Formula, Symmetry, Theory, Result
hexagonal CrNi₇, P6̄m2, r2SCAN meta-GGA, Im ε_inter at ħω = 3 eV 14; Im ε_inter at ħω = 5 eV 6.4
orthorhombic Y₃ScCSb₂, Immm, r2SCAN meta-GGA, Im ε_inter at ħω = 0.5 eV 30; Im ε_inter at ħω = 0.75 eV 20; Im ε_inter at ħω = 1 eV 16; Im ε_inter at ħω = 1.25 eV 11; Im ε_inter at ħω = 1.5 eV 9.8; Im ε_inter at ħω = 2 eV 6.8
TiRhAl, P-62m, r2SCAN meta-GGA, Im ε_inter at ħω = 3 eV 17; Im ε_inter at ħω = 5 eV 9.2
cubic Ti₃W, Fm3̄m, r2SCAN meta-GGA, Im ε_inter at ħω = 0.5 eV 22; Im ε_inter at ħω = 0.75 eV 15; Im ε_inter at ħω = 1 eV 32; Im ε_inter at ħω = 1.25 eV 29; Im ε_inter at ħω = 1.5 eV 20; Im ε_inter at ħω = 2 eV 14
ScO, P63/m, r2SCAN meta-GGA, Im ε_inter at ħω = 3 eV 2.3; Im ε_inter at ħω = 5 eV 2.0
orthorhombic Ga₅P₃Te₃, Pmm2, r2SCAN+rVV10, Im ε_inter at ħω = 0.5 eV 0.37; Im ε_inter at ħω = 0.75 eV 0.36; Im ε_inter at ħω = 1 eV 0.65; Im ε_inter at ħω = 1.25 eV 0.62; Im ε_inter at ħω = 1.5 eV 0.63; Im ε_inter at ħω = 2 eV 2.5
tetragonal HfMoSn, I4mm, r2SCAN meta-GGA, Im ε_inter at ħω = 0.5 eV 0.53; Im ε_inter at ħω = 0.75 eV 14; Im ε_inter at ħω = 1 eV 31; Im ε_inter at ħω = 1.25 eV 33; Im ε_inter at ħω = 1.5 eV 30; Im ε_inter at ħω = 2 eV 29
tetragonal YTaPd₆, P4/mmm, r2SCAN meta-GGA, Im ε_inter at ħω = 3 eV 21; Im ε_inter at ħω = 5 eV 8.9
tetragonal La₅SiTe₄, I4/m, r2SCAN+rVV10, Im ε_inter at ħω = 0.5 eV 8.3; Im ε_inter at ħω = 0.75 eV 3.0; Im ε_inter at ħω = 1 eV 2.0; Im ε_inter at ħω = 1.25 eV 1.5; Im ε_inter at ħω = 1.5 eV 3.8; Im ε_inter at ħω = 2 eV 4.9
monoclinic Y₄AuTeSe₂, P2/m, r2SCAN+rVV10, Im ε_inter at ħω = 3 eV 4.5; Im ε_inter at ħω = 5 eV 7.5
Mn5Ru3, Pmmm, r2SCAN meta-GGA, Im ε_inter at ħω = 3 eV 23; Im ε_inter at ħω = 5 eV 9.4
tetragonal Sr₂Pt₄AgAs₃, P4̄m2, r2SCAN meta-GGA, Im ε_inter at ħω = 3 eV 12; Im ε_inter at ħω = 5 eV 5.8
tetragonal Ni₅SnGe, P4/mmm, r2SCAN meta-GGA, Im ε_inter at ħω = 0.5 eV 42; Im ε_inter at ħω = 0.75 eV 101; Im ε_inter at ħω = 1 eV 66; Im ε_inter at ħω = 1.25 eV 47; Im ε_inter at ħω = 1.5 eV 32; Im ε_inter at ħω = 2 eV 17
tetragonal ZrIrPdGa, I4̄m2, r2SCAN meta-GGA, Im ε_inter at ħω = 0.5 eV 43; Im ε_inter at ħω = 0.75 eV 35; Im ε_inter at ħω = 1 eV 28; Im ε_inter at ħω = 1.25 eV 29; Im ε_inter at ħω = 1.5 eV 31; Im ε_inter at ħω = 2 eV 28
hexagonal GeNb₄Se₈, P6₃/mmc, r2SCAN meta-GGA, Im ε_inter at ħω = 0.5 eV 17; Im ε_inter at ħω = 0.75 eV 5.1; Im ε_inter at ħω = 1 eV 1.1; Im ε_inter at ħω = 1.25 eV 1.3; Im ε_inter at ħω = 1.5 eV 1.4; Im ε_inter at ħω = 2 eV 6.9
monoclinic Ag₈In₂Sn, C2/m, r2SCAN meta-GGA, Im ε_inter at ħω = 0.5 eV 96; Im ε_inter at ħω = 0.75 eV 45; Im ε_inter at ħω = 1 eV 29; Im ε_inter at ħω = 1.25 eV 23; Im ε_inter at ħω = 1.5 eV 19; Im ε_inter at ħω = 2 eV 15
LaNiAgGe2, I-4m2, r2SCAN meta-GGA, Im ε_inter at ħω = 0.5 eV 25; Im ε_inter at ħω = 0.75 eV 27; Im ε_inter at ħω = 1 eV 17; Im ε_inter at ħω = 1.25 eV 12; Im ε_inter at ħω = 1.5 eV 13; Im ε_inter at ħω = 2 eV 14
tetragonal Ti₄PdZn, P4/mmm, r2SCAN meta-GGA, Im ε_inter at ħω = 0.5 eV 45; Im ε_inter at ħω = 0.75 eV 33; Im ε_inter at ħω = 1 eV 34; Im ε_inter at ħω = 1.25 eV 35; Im ε_inter at ħω = 1.5 eV 36; Im ε_inter at ħω = 2 eV 25
tetragonal Sc₂Mg₃Zr, P4/mmm, r2SCAN meta-GGA, Im ε_inter at ħω = 0.5 eV 68; Im ε_inter at ħω = 0.75 eV 28; Im ε_inter at ħω = 1 eV 22; Im ε_inter at ħω = 1.25 eV 22; Im ε_inter at ħω = 1.5 eV 24; Im ε_inter at ħω = 2 eV 24
hexagonal ordered Ba₀.₅Sr₀.₅Pt, P6̄m2, r2SCAN meta-GGA, Im ε_inter at ħω = 3 eV 7.4; Im ε_inter at ħω = 5 eV 7.8
Y2PtAg, Pmc21, r2SCAN meta-GGA, Im ε_inter at ħω = 3 eV 8.2; Im ε_inter at ħω = 5 eV 5.9
trigonal La₃Cu₈Zn, P3m1, r2SCAN meta-GGA, Im ε_inter at ħω = 0.5 eV 93; Im ε_inter at ħω = 0.75 eV 71; Im ε_inter at ħω = 1 eV 47; Im ε_inter at ħω = 1.25 eV 37; Im ε_inter at ħω = 1.5 eV 31; Im ε_inter at ħω = 2 eV 20
tetragonal TiPdCd, P4/nmm, r2SCAN meta-GGA, Im ε_inter at ħω = 3 eV 13; Im ε_inter at ħω = 5 eV 7.1
tetragonal ThRuAsN, P4/nmm, r2SCAN meta-GGA, Im ε_inter at ħω = 0.5 eV 1.4; Im ε_inter at ħω = 0.75 eV 4.4; Im ε_inter at ħω = 1 eV 4.4; Im ε_inter at ħω = 1.25 eV 5.2; Im ε_inter at ħω = 1.5 eV 7.6; Im ε_inter at ħω = 2 eV 19